r²SCAN gives PrNiO₃ (Pnma, orthorhombic) a volume of the unit cell of 222.8 Å³ and a number of formula units Z of 4.
r²SCAN gives HfTi₈PbSi₂C₆ (P3m1, trigonal) a volume of the unit cell (18 atoms) of 232.0 Å³ and a volume per atom of 12.89 Å³.
HSE06+D3(BJ) predicts that GeAlSbSe (P3m1, trigonal) has a cell volume V (4 atoms) of 104.1 Å³ and a volume per atom of 26.02 Å³.
PBEsol predicts that MoPdGe (P6̄2m, hexagonal) has a unit cell volume (Z = 3) of 133.9 Å³.
SevenNet-0+D3(BJ) (machine-learned potential) predicts that C₂H₉N₄O₄Bi (Cc, monoclinic) has a cell volume of 748.2 Å³ and a number of atoms in the cell of 80.
PET-MAD-S 1.6 (machine-learned potential) predicts that CaScLiS₃ (C2/m, monoclinic) has a volume of the unit cell of 468.1 Å³, a number of formula units Z of 4 and a volume per atom of 19.50 Å³.
PBEsol predicts that FePdNi₂ (P4/mmm, tetragonal) has a unit cell volume (Z = 1) of 47.19 Å³.
rMS-RPBEl predicts that BaInAlF₆ (P312, trigonal) (remark: doubtful: it relaxed to a cell whose proportions differ from the given one's by over 8%) has a cell volume of 187.4 Å³ and a number of formula units Z of 1.
PBEsol gives Au₂SnSb (Fd3̄m, cubic) a volume of the conventional unit cell (64 atoms) of 1443 Å³.
LDA gives HfWN₂ (P6̄m2, hexagonal) a cell volume V (Z = 1) of 42.30 Å³.
r²SCAN predicts that CsNa₂BN₂ (I4/mmm, tetragonal) has a conventional cell volume of 198.9 Å³ and a number of atoms in the cell of 12.
PBEsol predicts that In₄Ga₂Al₂Sb₃As₅ (Amm2, orthorhombic) has a unit cell volume of 884.9 Å³ and a number of formula units Z of 2.
r²SCAN predicts that SmMnCoSiC (C2/m, monoclinic) has a unit cell volume (Z = 4) of 283.2 Å³.
HISS predicts that Y2Mn3RuSi4 (P-4m2) (remark: doubtful) has a unit cell volume (10 atoms) of 172.9 Å³.
r²SCAN predicts that Pb₂CGe (P6₃mc, hexagonal) has a cell volume V of 200.1 Å³, a number of formula units Z of 2 and a volume per atom of 25.02 Å³.
r²SCAN gives ordered Na₀.₅Li₀.₅AgIn₂S₄ (C2, monoclinic) a cell volume (32 atoms) of 791.3 Å³.